TPSS run on Al4 As5 Ga1 (I-4m2, no. 119) finished: hole conductivity effective mass (directional harmonic mean) = 0.228 m₀
r²SCAN+D3(BJ) run on O6 Rb2 Sn1 Te1 (R3, no. 146) (remark: doubtful) finished: hole conductivity effective mass (directional harmonic mean) = 6.320 m₀
optB88-vdW run on S1 Se4 Sn3 Te1 (Cm, no. 8) (remark: doubtful: the gap is so narrow that the bands may be inverted) finished: hole conductivity effective mass (directional harmonic mean) = 0.683 m₀
vdW-DF2 run on As1 Rb3 Se4 (I-43m, no. 217) finished: hole conductivity effective mass (directional harmonic mean) = 1.670 m₀
optB86b-vdW run on Be1 Cl6 Ge1 K1 Na1 (R3, no. 146) finished: hole conductivity effective mass (directional harmonic mean) = 3.861 m₀
r2SCAN run on Al3GaP4S12Se4 (P1), -1% biaxial strain in the (001) plane finished: hole conductivity effective mass (directional harmonic mean) = 0.934 m₀, E(ε) − E(0) = 0.912 meV atom⁻¹, half-trace of the in-plane stress tensor (compression negative) = -0.556 GPa
TM run on Ba1 O6 Ta2 (P-31m, no. 162) finished: hole conductivity effective mass (directional harmonic mean) = 1.107 m₀
PBEsol run on Mg1 Pb4 S2 Se3 (R3m, no. 160) finished: hole conductivity effective mass (directional harmonic mean) = 0.702 m₀
r²SCAN+rVV10 run on Hg4 Pb1 Te5 (Imm2, no. 44) finished: hole conductivity effective mass (directional harmonic mean) = 1.327 m₀
r2SCAN run on Al5 As1 In2 P6 (R3m, no. 160), +1.5% (11-20) biaxial strain, out-of-plane dimension fixed finished: hole conductivity effective mass (directional harmonic mean) = 0.354 m₀, E(ε) − E(0) = 5.969 meV atom⁻¹, half-trace of the in-plane stress tensor (compression negative) = 2.802 GPa
r2SCAN run on CaSe3 (Aea2) finished: hole conductivity effective mass (directional harmonic mean) = 0.576 m₀
PBEsol run on K1 O2 Rh1 (R3m, no. 160) finished: hole conductivity effective mass (directional harmonic mean) = 4.861 m₀, G_H = 58.33 GPa, VRH-averaged elastic modulus E = 151.2 GPa, stiffness matrix element C11 = 248.8 GPa, stiffness matrix element C12 = 86.55 GPa
rVV10 run on tetragonal PbO, -2% strain applied along the [100] axis finished: hole conductivity effective mass (directional harmonic mean) = 1.968 m₀, E(ε) − E(0) = 0.091 meV atom⁻¹, uniaxial tensile stress (negative in compression) = -0.078 GPa
r2SCAN run on MgHgSi2As4 (I-4) finished: hole conductivity effective mass (directional harmonic mean) = 0.232 m₀, G_H = 33.73 GPa, VRH-averaged elastic modulus E = 86.73 GPa, stiffness matrix element C11 = 102.9 GPa, stiffness matrix element C12 = 49.98 GPa
PBEsol run on O3 Si1 Sr1 (Pna21, no. 33) (remark: doubtful) finished: hole conductivity effective mass (directional harmonic mean) = 5.384 m₀
MVS run on MgTl2SiSe4 (I-42m) finished: hole conductivity effective mass (directional harmonic mean) = 0.552 m₀
GAM run on Ba1 O3 Si1 (Pm-3m, no. 221), in the SrSiO3 lattice (remark: doubtful) finished: hole conductivity effective mass (directional harmonic mean) = 0.676 m₀
r2SCAN run on K2ZrBr5Cl (I4mm) (remark: doubtful) finished: hole conductivity effective mass (directional harmonic mean) = 1.118 m₀
r2SCAN run on As1 Cu2 K4 Sb1 (Amm2, no. 38), -1% strain applied along the [100] axis (remark: doubtful) finished: hole conductivity effective mass (directional harmonic mean) = 1.674 m₀
SOGGA run on As2S2Se (R-3m), +0.75% biaxial strain in the (0001) plane finished: hole conductivity effective mass (directional harmonic mean) = 0.581 m₀
GLLB-SC run on Cd5Hg3S8 (P3m1), +1.6% biaxial strain in the (11-20) plane finished: hole conductivity effective mass (directional harmonic mean) = 0.355 m₀
SCAN run on CdZn3O4 (P-4m2) finished: hole conductivity effective mass (directional harmonic mean) = 0.358 m₀
r²SCAN+rVV10 run on Al1 O6 Pb2 Ta1 (R-3, no. 148) finished: hole conductivity effective mass (directional harmonic mean) = 0.585 m₀
r2SCAN run on Cs2AuH5 (I4mm), -2% biaxial strain in the (001) plane finished: hole conductivity effective mass (directional harmonic mean) = 1.389 m₀, E(ε) − E(0) = 0.994 meV atom⁻¹, half-trace of the in-plane stress tensor (compression negative) = -0.348 GPa